Formula, Space group, System, Functional, Remark, Result
Ni₂PtSn, "P4/mmm, #123", -, r2SCAN, "metallic, and in good metals electrons carry most of the heat", bulk/shear modulus ratio 2.36; P-wave velocity VP 4.90 km s⁻¹; shear sound velocity 2.55 km s⁻¹; average sound velocity 2.85 km s⁻¹; characteristic Debye temperature Θ 354 K; κ_min 0.96 W/mK
CaGa, "Cmcm, #63", -, r2SCAN, -, C44 42.5 GPa; C55 44.1 GPa; C66 24.8 GPa
LaFe₃Ga₂, "P6/mmm, #191", -, r2SCAN, -, La 5d electron count per atom (filled states) 2.5; occupied La 5d band centre relative to EF -2.47 eV; La 4f electron count per atom (filled states) 0.2; occupied La 4f band centre relative to EF -1.66 eV; Fe 3d electron count per atom (filled states) 6.7; occupied Fe 3d band centre relative to EF -2.43 eV
GaAl₃P₄, "P4̄3m, #215", conduction electrons, r2SCAN+SOC, -, max. power factor/τ (T = 300 K) 9.9 ×10¹⁰ W/(m K² s); max. power factor/τ (T = 600 K) 31 ×10¹⁰ W/(m K² s); max. power factor/τ (T = 900 K) 62 ×10¹⁰ W/(m K² s)
Ba₂InGa₃Al₄, "P4̄m2, #115", -, r2SCAN, -, partial DOS of Ba 5d states at EF per eV and Ba atom 0.17; partial DOS of In 5s states at EF per eV and In atom 0.036; partial DOS of In 5p states at EF per eV and In atom 0.14; partial DOS of Ga 4s states at EF per eV and Ga atom 0.026; partial DOS of Ga 4p states at EF per eV and Ga atom 0.20; partial DOS of Al 3p states at EF per eV and Al atom 0.15
In0.0625Al0.9375As0.8125P0.1875/In0.125Al0.875As on GaAs(001), -, -, HSE06+SOC, -, conduction band discontinuity ΔEc (positive if higher in In₀.₁₂₅Al₀.₈₇₅As) 0.056 eV; valence band discontinuity ΔEv (positive if higher in In₀.₀₆₂₅Al₀.₉₃₇₅As₀.₈₁₂₅P₀.₁₈₇₅) -0.171 eV; calculated energy gap of In₀.₀₆₂₅Al₀.₉₃₇₅As₀.₈₁₂₅P₀.₁₈₇₅ 1.985 eV; calculated energy gap of In₀.₁₂₅Al₀.₈₇₅As 1.869 eV
Ca₃Ir₂Ge₄, "C2/m, #12", -, r2SCAN, -, C11 106 GPa; C12 60.6 GPa; C13 40.4 GPa; C22 157 GPa; C23 36.6 GPa; C33 166 GPa
Ba₂LuWO₆, "P4/mmm, #123", "33% unlike-species pairs, P4/mmm ordering", MS0, -, average DOS within approximately ±0.4 eV of the Fermi level 0.269 states/eV per atom
Y2LiSi2, P4/mbm, on the lattice of Y2IrSi2, r2SCAN, -, "phonon-induced electrical resistivity parallel to the basal plane at room temperature 26.46 uOhm cm; ρc (phonon-limited, 300 K) 48.42 uOhm cm; λep 0.330; electron mean free path at room temperature 6.435 nm"
TiO₂ (titanium(IV) oxide), -, "Auᵢ diffusion, rutile, +3 charge state", HSE06, The test that the top is a first-order saddle didn't settle; this method missed its lab check, barrier height for migration in the [0 0 1] direction 0.93 eV
CaAgZn2Al2, P-3m1, -, r2SCAN, -, Ag 4d electron count per atom (filled states) 9.8; occupied Ag 4d band centre relative to EF -5.67 eV; Zn 3d electron count per atom (filled states) 9.9; occupied Zn 3d band centre relative to EF -7.79 eV; Al 3p electron count per atom (filled states) 3.1; occupied Al 3p band centre relative to EF -3.00 eV
Pb₂BiNbO₆, "R3, #146", -, rev-vdW-DF2, -, atomic volume 16.0 Å3/atom
Ni₂HfGe₂(100), "I4/mmm, #139", 5.7 Å thick layer, r2SCAN, doubtful, average DOS within approximately ±0.2 eV of the Fermi level 0.663 states/eV per atom
TiAg, Pmma, +2.4% biaxial strain in the (010) plane, r2SCAN, -, magnetic moment 0.69 μB/atom
Mn₄SbSe₈, "R3̄m, #166", -, HSE06, -, calculated band gap in one spin channel 1.70 eV
Mg₁₅Sb, "P6̄m2, #187", -, r2SCAN, -, Vzz(Sb) 5.80 ×10²¹ V/m²; quadrupole asymmetry parameter for antimony 0.00; absolute value of eQV_zz/h at the antimony nucleus 76.2 MHz; highest NQR transition frequency for Sb 22.8 MHz
InSn, "P4/mmm, #123", under uniaxial strain of -1% in the [100] direction, PBEsol, "doubtful: the k-mesh, or the interpolation on it, may be too coarse; without LO-TO splitting", highest optical phonon frequency at Γ 97 1/cm
LaY₂RhPd₂Al₃, "Amm2, #38", under uniaxial strain of -3% in the [001] direction, PET-OMat-S (machine-learned potential), -, atomic volume 20.5 Å3/atom
Sc2MnCuAl4, Amm2, -, LDA, doubtful: it includes the strain energy of another functional's geometry, ΔEf -0.38 eV/atom
Nb₃AsSe₃, "P6₃/m, #176", -, r2SCAN, -, Vzz(Nb) -0.93 ×10²¹ V/m²; quadrupole asymmetry parameter for niobium 0.29; absolute value of eQV_zz/h at the niobium nucleus 7.22 MHz; highest NQR transition frequency for Nb 1.20 MHz; Vzz(As) 0.07 ×10²¹ V/m²; quadrupole asymmetry parameter for arsenic 0.00
Na3BiPu2S6, C2/m, -, r2SCAN, -, magnetic moment 0.00 μB/atom
tetragonal CoPt(101)/rhombohedral KNdTe₂(0001), -, -, r2SCAN+rVV10, this method failed a lab check: work of separation, work of separation (WoS) 0.423 J/m²
Y₃Ag₃Zn₈, "Immm, #71", -, r2SCAN, -, NN Zn–Zn separation 2.46 Å; first-neighbor distance r(Ag–Zn) 2.61 Å; first-neighbor distance r(Y–Zn) 3.04 Å
Mg₄Ag₄Zn₃, "I4/mmm, #139", -, r2SCAN, -, atomic volume 17.1 Å3/atom